According to r2SCAN+rVV10, BaYAgTe2S (Cmcm) has a per-axis rms displacement of Ag atoms from equilibrium at 298 K of 0.126 Å, a per-axis rms displacement of Ba atoms from equilibrium at 298 K of 0.105 Å, a per-axis rms displacement of Y atoms from equilibrium at 298 K of 0.096 Å, a per-axis rms displacement of Te atoms from equilibrium at 298 K of 0.097 Å and a per-axis rms displacement of S atoms from equilibrium at 298 K of 0.100 Å.

At the PET-OMat-S (machine-learned potential) level, ordered Sr0.5Ca0.5CuCl4 (I422) shows a K_0 of 36 GPa.

At the r2SCAN level, ZrFe6Ge6 (P6/mmm) shows a per-axis rms displacement of Zr atoms from equilibrium at 0 K of 0.035 Å, a per-axis rms displacement of Fe atoms from equilibrium at 0 K of 0.039 Å and a per-axis rms displacement of Ge atoms from equilibrium at 0 K of 0.039 Å.

At the r2SCAN+rVV10 with HSE06 band edges level, a missing tellurium atom in Ag2CdSiTe4 (I-42m) (at the chemical potential limit most favorable to the defect) shows a formation energy in the +2 charge state with the Fermi level at the valence band maximum of 2.02 eV, a formation energy in the +1 charge state with the Fermi level at the valence band maximum of 2.32 eV, a formation energy in the -1 charge state with the Fermi level at the valence band maximum of 2.67 eV and a formation energy in the -2 charge state with the Fermi level at the valence band maximum of 3.58 eV.